Simulation summary

Compound & Symmetry & System & Theory & Remark & Result \\
\hline
Cd3Cl3Sb & #221 & - & HSE06 hybrid DFT & - & formation energy -0.71 eV/atom \\
BaPuCl4 & C2/c & - & r²SCAN+rVV10 shifted to the HSE06 gap & - & calculated onset above band gap 0.19 eV; onset of direct absorption at 10 per μm 2.73 eV; direct absorption at 589 nm 0.23 per μm; efficiency of an ideal solar cell 0.5 μm thick by direct absorption 14.1 % \\
Ag6InGa & P4/mmm & - & r2SCAN meta-GGA & - & mean interband ε2 from 800 to 2500 nm 25 \\
CaCr5La9O30Ti5 & #1 & - & HSE06 hybrid DFT & - & calculated least direct gap 1.75 eV \\
Y5CTe4 & I4 & - & r²SCAN+rVV10 & - & unscreened plasma energy of free electrons 3.35 eV; least unscreened plasma energy over polarisations 3.02 eV; lowest plasmon 15.53 eV; sunlight absorbed by an opaque piece 65 %; daylight through a 10 nm film 66 %; width of hyperbolic range 0.00 eV \\
BaBi2S5Sr & #8 & - & r2SCAN meta-GGA & - & mean distance from Ba to its 7 nearest neighbours 3.230 Å; mean distance from Sr to its 7 nearest neighbours 3.162 Å \\
HfSnO4 & Cmmm & -0.75% biaxial strain in the (100) plane & PET-MAD-S 1.6 (machine-learned potential) & - & energy relative to the unstrained cell 2.429 meV/atom; mean in-plane stress, positive in tension -4.228 GPa \\
Lu8NbO48Ra16Ta7 & #225 & - & PBE0 & - & volume 15.2 Å³/atom \\
2H-silver cobalt oxide & - & point defect Ni_Co & r²SCAN with HSE06 band edges & - & transition level above valence band (+1/0) 1.34 eV; transition level below conduction band (+1/0) 1.43 eV; transition level above valence band (0/-1) 1.77 eV; transition level below conduction band (0/-1) 0.99 eV \\
AgCuGa2Se4 & #82 & point defect V_Ga, Wyckoff position 2d (0, 0.5, 0.75) & r²SCAN with HSE06 band edges & further charges may be stable & transition level above valence band (-1/-2) 0.37 eV; transition level below conduction band (-1/-2) 0.94 eV; transition level above valence band (-2/-3) 1.24 eV; transition level below conduction band (-2/-3) 0.06 eV \\
half-Heusler NiSbSc & - & 300 K & r2SCAN meta-GGA & - & median free path (heat carriers) 45 nm; median speed (heat carriers) 2.9 km/s; median lifetime (heat carriers) 17 ps \\
Ho3Mn3Ga2Si & P-62m & - & r2SCAN meta-GGA & - & rms displacement along one axis at 298 K (Ho) 0.081 Å; rms displacement along one axis at 298 K (Mn) 0.086 Å; rms displacement along one axis at 298 K (Ga) 0.082 Å; rms displacement along one axis at 298 K (Si) 0.091 Å \\
α-Bi2O5Se & - & point defect S_O, position 8d, fractional coordinates 0.42, 0.15, 0.17, growth limit with the lowest E_form for this defect & r²SCAN+rVV10 with HSE06 band edges & - & formation energy with Fermi level at valence band top (charge +3) 0.23 eV; formation energy with Fermi level at valence band top (charge 0) 3.16 eV; formation energy with Fermi level at valence band top (charge -1) 6.41 eV; formation energy with Fermi level at valence band top (charge -2) 8.65 eV \\
AgInMn2Te4 & #121 & +0.75% isotropic strain within the (001) plane & MS0 & - & largest spin moment on one atom 4.348 μB; energy relative to the unstrained cell 0.478 meV/atom; mean in-plane stress, positive in tension 0.381 GPa \\
RuInF6 & R-3m & - & GGA-PBEsol & not the ground state & elastic constant C44 6.18 GPa; largest spin moment on one atom 1.670 μB; Poisson's ratio (Hill average) 0.327; longitudinal speed of sound in a polycrystal 2.165 km/s; transverse speed of sound in a polycrystal 1.098 km/s; elastic Debye temperature 147.4 K \\
PuIrSn & P-62m & - & r2SCAN meta-GGA & - & electrons per atom (filled shells, Sn 5s) 1.2; band centre from the Fermi level (filled shells, Sn 5s) -7.84 eV; electrons per atom (filled shells, Sn 5p) 2.5; band centre from the Fermi level (filled shells, Sn 5p) -3.15 eV \\